NiGaO₃ [P6₃/mmc] by HSE -> cell volume V 99.93 Å³, number of formula units Z 2
Rb2TeCl6 [Fm-3m] by MACE-MPA-0 (machine-learned potential) -> unit cell volume 1193 Å³, number of formula units Z 4
B2 YP by rMS-RPBEl -> unit-cell volume 42.39 Å³, number of atoms in the cell 2, volume per atom 21.20 Å³
Ta₂CuPdAl₂ [C2/m] by SevenNet-0 (machine-learned potential) -> unit cell volume (12 atoms) 184.4 Å³
CaCdO₂ [P4/mmm] by vdW-DF -> cell volume (Z = 1) 57.54 Å³, volume per atom 14.39 Å³
Hf₂GeN₄ [I-42d] by GGA-PBEsol -> volume of the unit cell (28 atoms) 352.1 Å³
Zr₆TiV₃Ag₂ [Cmmm] by r²SCAN (remark: doubtful) -> conventional cell volume 951.2 Å³, number of formula units Z 4, volume per atom 19.82 Å³
W₂RuN [P-6m2] by LDA -> volume of the conventional unit cell (Z = 1) 48.94 Å³
BaSrBiCl [Cm] by PET-MAD-S 1.6 (machine-learned potential) -> cell volume (8 atoms) 310.4 Å³, volume per atom 38.80 Å³
CaLuSeS [P4mm] by HISS -> conventional cell volume 177.4 Å³, number of atoms in the cell 8, volume per atom 22.18 Å³
TiCo₆Si₆ [P6/mmm] by r²SCAN -> cell volume V (Z = 1) 148.7 Å³
rock-salt HgS by rev-vdW-DF2 -> unit cell volume 168.9 Å³, number of formula units Z 4
Cs₃La₂Bi₃ [Pmmn] by r2SCAN+rVV10 -> cell volume V 785.6 Å³, number of atoms in the cell 16
VNiP [Pnma] by GGA-PBE -> unit cell volume (Z = 4) 140.4 Å³
Au₃Sn [I4/mmm] by GGA-PBEsol -> cell volume V 149.2 Å³, number of formula units Z 2
TlCuPuSeS₂ [P2₁/m] by r2SCAN+rVV10 -> unit cell volume 301.2 Å³, number of formula units Z 2
Pt₅CoAl₆ [Cmmm] by GGA-PBE -> unit cell volume (Z = 2) 344.5 Å³, volume per atom 14.36 Å³
Mg₄IrPtIn₂ [P-6m2] by rev-vdW-DF2 -> conventional cell volume 156.1 Å³, number of atoms in the cell 8
Y3Sc7 [C2/m] by r²SCAN -> cell volume 556.8 Å³, number of formula units Z 2
Cd₅S₂Se₃ [R3m] by PET-OMat-S (machine-learned potential) -> unit cell volume (hexagonal axes) 850.7 Å³, number of formula units Z 3
CsNi₃S₄ [P6/mmm] by GGA-PBE -> cell volume V 196.0 Å³, number of formula units Z 1
TaSnS₂ [P6₃/mmc] by GGA-PBEsol -> volume of the unit cell 163.7 Å³, number of atoms in the cell 8
KLi₆WO₆ [R-3m] by r²SCAN -> cell volume (hexagonal axes) 413.3 Å³, number of atoms in the cell 42, volume per atom 9.840 Å³
RuCuAl [Cmcm] by GGA-PBEsol -> unit-cell volume 155.4 Å³, number of formula units Z 4